r2SCAN meta-GGA gives HfZrAl6 (I4mm) an E_above_hull of 0.0 meV atom⁻¹, an atomization energy per atom of 4.68 eV atom⁻¹, a DOS at the Fermi level of 0.26 per eV per atom, a bare linear specific-heat coefficient γb of 4.88 mJ/(mol K²), a density ρ of 5.26 g/cm³ and an E_form (SOC) of -0.482 eV atom⁻¹.

r2SCAN meta-GGA gives cubic Ag1 Cu1 Sc1 Zn1 (F4̄3m) an E_above_hull of 87 meV atom⁻¹, an atomization energy per atom of 3.27 eV atom⁻¹, a DOS at the Fermi level of 0.57 per eV per atom, a bare linear specific-heat coefficient γb of 5.36 mJ/(mol K²) and a density ρ of 7.32 g/cm³.

r2SCAN meta-GGA predicts that tetragonal Mo1 Ti2 Zn1 (P4/mmm) has an E_above_hull of 31 meV atom⁻¹, an atomization energy per atom of 4.30 eV atom⁻¹, a DOS at the Fermi level of 0.92 per eV per atom, a bare linear specific-heat coefficient γb of 8.64 mJ/(mol K²) and a density ρ of 6.94 g/cm³.

r2SCAN meta-GGA gives Hf2RhIrGe2 (Pmc21) an E_above_hull of 0.0 meV atom⁻¹, an atomization energy per atom of 6.43 eV atom⁻¹, a DOS at the Fermi level of 0.62 per eV per atom, a bare linear specific-heat coefficient γb of 8.76 mJ/(mol K²), a density ρ of 13.47 g/cm³ and an E_form (SOC) of -0.918 eV atom⁻¹.

r2SCAN meta-GGA predicts that orthorhombic Pd3 Zn4 (Immm) has an E_above_hull of 15 meV atom⁻¹, an atomization energy per atom of 3.12 eV atom⁻¹, a DOS at the Fermi level of 0.23 per eV per atom, a bare linear specific-heat coefficient γb of 3.85 mJ/(mol K²) and a density ρ of 9.90 g/cm³.

r2SCAN meta-GGA gives tetragonal La4 N1 S3 (I4/mmm) an E_above_hull of 79 meV atom⁻¹, an atomization energy per atom of 5.81 eV atom⁻¹, a DOS at the Fermi level of 0.45 per eV per atom, a bare linear specific-heat coefficient γb of 8.40 mJ/(mol K²) and a density ρ of 5.76 g/cm³.

r2SCAN meta-GGA predicts that MgAg2Zn (Fm-3m) has an E_above_hull of 4 meV atom⁻¹, an atomization energy per atom of 2.36 eV atom⁻¹, a DOS at the Fermi level of 0.25 per eV per atom, a bare linear specific-heat coefficient γb of 2.40 mJ/(mol K²) and a density ρ of 7.66 g/cm³.

r2SCAN meta-GGA gives rhombohedral Nb1 S8 Ti4 (R3̄m) an E_above_hull of 63 meV atom⁻¹, an atomization energy per atom of 5.25 eV atom⁻¹, a DOS at the Fermi level of 0.49 per eV per atom, a bare linear specific-heat coefficient γb of 15.1 mJ/(mol K²) and a density ρ of 3.82 g/cm³.

r2SCAN meta-GGA predicts that tetragonal As1 Fe2 P1 Sr1 (I4mm) has an E_above_hull of 5 meV atom⁻¹, an atomization energy per atom of 4.19 eV atom⁻¹, a DOS at the Fermi level of 0.10 per eV per atom, a bare linear specific-heat coefficient γb of 1.20 mJ/(mol K²) and a density ρ of 5.37 g/cm³.

r2SCAN meta-GGA gives tetragonal Ni15 Sn4 Ti1 (P4/mmm) an E_above_hull of 5 meV atom⁻¹, an atomization energy per atom of 4.57 eV atom⁻¹, a DOS at the Fermi level of 0.47 per eV per atom, a bare linear specific-heat coefficient γb of 22.0 mJ/(mol K²), a density ρ of 9.47 g/cm³ and an E_form (SOC) of -0.195 eV atom⁻¹.

r2SCAN meta-GGA gives MnPt5 (P-62m) an E_above_hull of 101 meV atom⁻¹, an atomization energy per atom of 5.53 eV atom⁻¹, a DOS at the Fermi level of 1.36 per eV per atom, a bare linear specific-heat coefficient γb of 19.32 mJ/(mol K²), a density ρ of 18.74 g/cm³ and an E_form (SOC) of -0.245 eV atom⁻¹.

r²SCAN+rVV10 gives Ba3La2PuTe6 (C2/m) an E_above_hull of 29 meV atom⁻¹, an atomization energy per atom of 4.70 eV atom⁻¹, a DOS at the Fermi level of 0.52 per eV per atom, a bare linear specific-heat coefficient γb of 14.8 mJ/(mol K²), a density ρ of 6.28 g/cm³ and an E_form (SOC) of -1.864 eV atom⁻¹.